Crystal  Space group  Method  Remark  ΔE_mix vs. F-43m HgS and F-43m BeS [meV/atom]
beryllium mercury sulfide Be3HgS4  P-43m  PBE  doubtful: it includes the strain energy of another functional's geometry  90.2